Simulation summary

LiBeSnPN4 (space group Pc) by DFT (r2SCAN) => density 4.63 g/cm³, energy above competing phases 28 meV/atom, cohesive energy 4.62 eV/atom
cubic antiperovskite Ca3PN by DFT (r2SCAN) => density 2.64 g/cm³, energy above competing phases 28 meV/atom, cohesive energy 4.10 eV/atom
ZrCo4Cu (space group F-43m) by DFT (r2SCAN) => density 8.49 g/cm³
amorphous Ge0.28Te0.166Se0.554 by a learned potential => density 4.261 g/cm³, number density 30.099 atoms/nm³, mean coordination 2.581
Na2La2AlV2O10 (space group I4/mmm) by DFT (r2SCAN) => density 5.25 g/cm³, energy above competing phases 36 meV/atom, cohesive energy 6.05 eV/atom, states at Fermi level 0.06 per eV per atom
CuAl (space group P2/m) by DFT (r2SCAN) => density 5.80 g/cm³, energy above competing phases 47 meV/atom, cohesive energy 3.94 eV/atom, states at Fermi level 0.23 per eV per atom; vs lab value: CuAl (η, C2/m): density 5.31 g/cm³
Cd(NH3)2F2 (space group C2) by r2SCAN+D4 => density 3.44 g/cm³, energy above competing phases 8 meV/atom
NaAlTe2 (space group I4/mcm) by DFT (r2SCAN) => density 4.30 g/cm³, energy above competing phases 12 meV/atom, cohesive energy 3.13 eV/atom
Sr2CrTaO6 (space group I4/m) by r2SCAN+U => density 6.82 g/cm³
Mg17Ni18RhO36 (space group C2/m) by r2SCAN+U => density 5.36 g/cm³, energy above competing phases 25 meV/atom
amorphous Ge9As5Sb5Se81 by r2SCAN+rVV10 (remark: a learned potential made the glass) => density 4.36 g/cm³
Ta3WBe5B3 (space group P-6m2) by DFT (r2SCAN) => density 11.18 g/cm³, energy above competing phases 105 meV/atom, cohesive energy 6.30 eV/atom, states at Fermi level 0.11 per eV per atom
amorphous Si0.11As0.31Se0.31S0.27 by r2SCAN+rVV10 (remark: a learned potential made the glass) => density 3.52 g/cm³
amorphous Co0.69Zr0.16B0.15 by DFT (r2SCAN) (remark: a learned potential made the glass) => density 8.019 g/cm³, formation energy -0.083 eV/atom
PbCdUO6 (space group Pmma) by DFT (r2SCAN) => density 8.46 g/cm³, energy above competing phases 15 meV/atom, cohesive energy 5.01 eV/atom
BeCdSn2P4 (space group I-4) by DFT (r2SCAN) => density 4.45 g/cm³, energy above competing phases 27 meV/atom, cohesive energy 3.32 eV/atom
amorphous Si50S50 by r2SCAN+rVV10 (remark: a learned potential made the glass) => density 1.97 g/cm³
Nb2MoB6 (space group P6/mmm) by DFT (r2SCAN) => density 7.04 g/cm³, energy above competing phases 70 meV/atom, cohesive energy 6.78 eV/atom, states at Fermi level 0.32 per eV per atom
MgIn2Hf3Ir6 (space group Immm) by DFT (r2SCAN) => density 16.19 g/cm³, mean distance to the nearest neighbour 2.771 Å, lattice constant a 4.359 Å, lattice constant b 6.994 Å, lattice constant c 13.07 Å, mean distance from Mg to its 8 nearest neighbours 2.761 Å
CoAuSn6 (space group R-3) by DFT (r2SCAN) => density 8.372 g/cm³, mean distance to the nearest neighbour 2.536 Å, lattice constant a 6.372 Å, lattice constant c 16.39 Å, mean distance from the Co site to its 6 nearest neighbours 2.493 Å
YAl2Sn2 (space group Cmcm) by DFT (r2SCAN) (remark: elastically unstable) => density 5.70 g/cm³
amorphous Ca–Ti–La (70 at.% Ca, 20 at.% Ti and 10 at.% La) by DFT (r2SCAN) (remark: a learned potential made the glass; the alloy has partly unmixed; some cells are partly ordered) => density 2.27 g/cm³
amorphous Ge0.43Te0.33Se0.24 by r2SCAN+rVV10 (remark: a learned potential made the glass) => density 5.11 g/cm³
amorphous As23Sb21S56 by a learned potential => density 3.599 g/cm³, number density 35.677 atoms/nm³, mean coordination 2.467